DFT results

crystal, space group, functional, result
ordered Ta0.5Nb0.5, No. 65, r2SCAN, main component Vzz of the EFG tensor at Ta 3.38 ×10²¹ V/m²; EFG asymmetry parameter η at the Ta site 0.60; magnitude of the Ta quadrupole coupling constant 259 MHz; position of the highest-frequency peak in the tantalum NQR spectrum 53.5 MHz; main component Vzz of the EFG tensor at Nb -1.16 ×10²¹ V/m²; EFG asymmetry parameter η at the Nb site 0.45
MgRh2In2, Imma, r2SCAN, main component Vzz of the EFG tensor at Mg -1.41 ×10²¹ V/m²; EFG asymmetry parameter η at the Mg site 0.90; magnitude of the Mg quadrupole coupling constant 6.80 MHz; position of the highest-frequency peak in the magnesium NQR spectrum 1.83 MHz; main component Vzz of the EFG tensor at Rh -5.79 ×10²¹ V/m²; EFG asymmetry parameter η at the Rh site 0.07
ScMnTlSe3, No. 63, r²SCAN+rVV10, main component Vzz of the EFG tensor at Tl -3.24 ×10²¹ V/m²; EFG asymmetry parameter η at the Tl site 0.47; main component Vzz of the EFG tensor at Mn -3.42 ×10²¹ V/m²; EFG asymmetry parameter η at the Mn site 0.01; magnitude of the Mn quadrupole coupling constant 27.3 MHz; position of the highest-frequency peak in the manganese NQR spectrum 8.18 MHz
serpentine Co3Si2O9H4, No. 157, r²SCAN+U+rVV10, main component Vzz of the EFG tensor at Co -10.9 ×10²¹ V/m²; EFG asymmetry parameter η at the Co site 0.32; magnitude of the Co quadrupole coupling constant 111 MHz; position of the highest-frequency peak in the cobalt NQR spectrum 23.5 MHz; main component Vzz of the EFG tensor at Si -1.94 ×10²¹ V/m²; EFG asymmetry parameter η at the Si site 0.00
Sn2Ag14Se9, No. 2, r2SCAN, main component Vzz of the EFG tensor at Sn -9.88 ×10²¹ V/m²; EFG asymmetry parameter η at the Sn site 0.76
TlBa2Cu2AmO7, Pmm2, r²SCAN+U, main component Vzz of the EFG tensor at Cu -6.06 ×10²¹ V/m²; EFG asymmetry parameter η at the Cu site 0.05; magnitude of the Cu quadrupole coupling constant 32.2 MHz; position of the highest-frequency peak in the copper NQR spectrum 16.1 MHz
KInI2, P4/mmm, r²SCAN+rVV10, main component Vzz of the EFG tensor at K 0.036 ×10²¹ V/m²; EFG asymmetry parameter η at the K site 0.00; magnitude of the K quadrupole coupling constant 0.053 MHz; position of the highest-frequency peak in the potassium NQR spectrum 0.026 MHz; main component Vzz of the EFG tensor at In -0.143 ×10²¹ V/m²; EFG asymmetry parameter η at the In site 0.00
Na3LiMo2O8·6H2O, R3c, r2SCAN, main component Vzz of the EFG tensor at Na 0.50 ×10²¹ V/m²; EFG asymmetry parameter η at the Na site 0.72; magnitude of the Na quadrupole coupling constant 1.27 MHz; position of the highest-frequency peak in the sodium NQR spectrum 0.686 MHz; main component Vzz of the EFG tensor at Li 0.017 ×10²¹ V/m²; EFG asymmetry parameter η at the Li site 0.00